DFT results

Within DFT-HSE06, YRb2CsBr6 [P2_1] is found to have a calculated least direct gap of 5.86 eV.
Al4AsP3 [P-43m] was studied in DFT-PBEsol, where its Vickers hardness (empirical estimate) equals 6.669 GPa, its longitudinal speed of sound in a polycrystal equals 7.228 km/s, its transverse speed of sound in a polycrystal equals 4.030 km/s and its elastic Debye temperature equals 483.9 K.